DFT results

formula & space group & method & energy above hull (E_hull) [meV atom⁻¹] & energy of cohesion [eV/atom] & total DOS at the Fermi energy [per eV per atom] & band value of the electronic specific heat coefficient [mJ/(mol K²)] & density ρ [g/cm3] \\
\hline
Mg₂Rh₃As & R3̄m & r2SCAN meta-GGA & 70 & 4.30 & 0.56 & 7.86 & 7.58 \\
tau4-FeAl₃Si₂ & Pbcn & r2SCAN meta-GGA & 16 & 4.28 & 0.29 & 4.14 & 3.76 \\
Y₂Cu₂Zn & P4/mbm & r2SCAN meta-GGA & 51 & 3.76 & 0.86 & 10.15 & 6.15 \\
Mn2Co3Zn & Cmmm & r2SCAN meta-GGA & 100 & 3.74 & 0.74 & 10.38 & 8.20 \\